La2Bi2Ti3O12 in I4/mmm by DFT (r2SCAN) => ab-plane hole mass 1.4 m_0
C14H19NO3 in P21 by r2SCAN+rVV10 => hole effective mass along b 7.8 m_0, effective hole mass along a direction tilted 4° from the c axis 42 m_0
κ-aluminium fluoride by DFT (r2SCAN) => ab-plane hole mass 7.6 m_0, effective mass of holes in the c direction 1.8 m_0
orthorhombic ClO₄Sr₂V in Pbcm by DFT (r2SCAN) => hole effective mass along b 1.5 m_0, effective hole mass parallel to a 8.1 m_0, effective mass of holes in the c direction 13 m_0
triclinic AsF₆H₃O in P1̄ by r2SCAN+rVV10 => valence-band hole effective mass at an angle of 19° to a 6.8 m_0, hole effective mass along [11̄1̄] 18 m_0, hole effective mass at 13° from [011̄] 47 m_0
monoclinic C₉H₁₄O₆ in P2₁ by r2SCAN+rVV10 => effective hole mass parallel to a 5.6 m_0, hole effective mass along b 8.2 m_0
rhombohedral F₃MoNa₃O₃ in R3 by DFT (r2SCAN) => ab-plane hole mass 9.7 m_0
KBr·H2O in Pmma by r2SCAN+rVV10 => effective hole mass parallel to a 2.7 m_0, effective mass of holes in the c direction 6.9 m_0, hole effective mass along b 8.1 m_0